{"compound": "SrCaTi2O6", "space_group": "P4mm", "method": "DFT (PBEsol)", "conventional cell volume [Å³]": 116.6, "number of formula units Z": 1}
{"compound": "tetragonal lutetium scandium rhodium telluride (LuScRh₂Te₂)", "space_group": "P4̄m2, #115", "method": "PET-OMat-S (machine-learned potential)", "conventional cell volume [Å³]": 129.4, "number of formula units Z": 1}
{"compound": "orthorhombic Si₄C₃Ge", "space_group": "Pmm2, #25", "method": "SevenNet-0 (machine-learned potential)", "conventional cell volume (8 atoms) [Å³]": 100.6}
{"compound": "cubic PdSbTe", "space_group": "P2₁3, #198", "method": "DFT (r2SCAN)", "conventional cell volume [Å³]": 288.8, "number of formula units Z": 4}
{"compound": "Al2InGa3Sb6", "space_group": "Cm", "method": "PET-MAD-S 1.6+D3(BJ) (machine-learned potential)", "conventional cell volume [Å³]": 710.2, "number of formula units Z": 2}
{"compound": "trigonal Cd₃ZnS₃Se", "space_group": "P3m1, #156", "method": "Stillinger-Weber (force field)", "conventional cell volume (8 atoms) [Å³]": 192.6}
{"compound": "monoclinic Pt-Zn-Ga compound PtZn₈Ga₂", "space_group": "C2/m, #12", "method": "DFT (r2SCAN)", "conventional cell volume [Å³]": 347.8, "number of atoms in the cell": 22, "volume per atom [Å³]": 15.81}
{"compound": "Sn2GeGa5", "space_group": "P3m1", "method": "DFT (PBEsol)", "remark": "doubtful: two programs disagree under PBEsol", "conventional cell volume (Z = 1) [Å³]": 189.5, "volume per atom [Å³]": 23.69}
{"compound": "rhombohedral gallium aluminum arsenide (Ga₄AlAs₅)", "space_group": "R3m, #160", "method": "optB88-vdW", "conventional cell volume (hexagonal axes) [Å³]": 719.0, "number of formula units Z": 3, "volume per atom [Å³]": 23.97}
{"compound": "monoclinic calcium manganese oxide (Ca₂Mn₃O₈)", "space_group": "C2/m, #12", "method": "DFT (PBEsol)", "conventional cell volume (26 atoms) [Å³]": 295.6}
{"compound": "Cu4CdZnSn2S8", "space_group": "P-42m", "method": "DFT (PBEsol)", "conventional cell volume [Å³]": 321.7, "number of formula units Z": 1}
{"compound": "orthorhombic V₂SeBr₃", "space_group": "Ima2, #46", "method": "r²SCAN+U", "conventional cell volume [Å³]": 619.7, "number of atoms in the cell": 24, "volume per atom [Å³]": 25.82}
{"compound": "tetragonal Ta-Zn-Ga compound TaZn₂Ga", "space_group": "P4/mmm, #123", "method": "DFT (r2SCAN)", "conventional cell volume [Å³]": 59.36, "number of formula units Z": 1}
{"compound": "In6S7", "space_group": "P21/m", "method": "revPBE", "conventional cell volume (26 atoms) [Å³]": 652.1, "volume per atom [Å³]": 25.08}
{"compound": "orthorhombic zirconium titanium nitride (Zr₂TiN₄)", "space_group": "Pnma, #62", "method": "hybrid DFT (HSE06)", "conventional cell volume [Å³]": 321.2, "number of formula units Z": 4}
{"compound": "trigonal cesium rubidium potassium phosphide (CsRbKP)", "space_group": "P3̄m1, #164", "method": "DFT (r2SCAN)", "conventional cell volume (8 atoms) [Å³]": 321.1}
{"compound": "trigonal potassium indium molybdenum oxide (KInMo₂O₈)", "space_group": "P3̄m1, #164", "method": "DFT (r2SCAN)", "conventional cell volume (12 atoms) [Å³]": 212.9}
{"compound": "Sm2Te2S", "space_group": "Ibam", "method": "DFT (PBE)", "conventional cell volume (Z = 4) [Å³]": 624.6}
{"compound": "tetragonal vanadium oxide (V₂O₅)", "space_group": "P4/n, #85", "method": "r²SCAN+rVV10", "conventional cell volume (Z = 2) [Å³]": 170.8}
{"compound": "monoclinic rubidium tin hydride (RbSnH₂)", "space_group": "C2, #5", "method": "hybrid DFT (HSE06)", "conventional cell volume [Å³]": 481.1, "number of formula units Z": 4}
{"compound": "Mg2Cd3Te5", "space_group": "R-3m", "method": "DFT (PBEsol)", "conventional cell volume (hexagonal axes, 30 atoms) [Å³]": 796.7}
{"compound": "tetragonal Na-Pb compound NaPb", "space_group": "P4/mmm, #123", "method": "DFT (PBEsol)", "conventional cell volume [Å³]": 54.95, "number of formula units Z": 1}
{"compound": "2H-NbS₂", "method": "rev-vdW-DF2", "conventional cell volume [Å³]": 114.7, "number of atoms in the cell": 6, "volume per atom [Å³]": 19.12}
{"compound": "Ga2AlSb3", "space_group": "Cm", "method": "PET-OMAD-S (machine-learned potential)", "conventional cell volume (24 atoms) [Å³]": 689.4}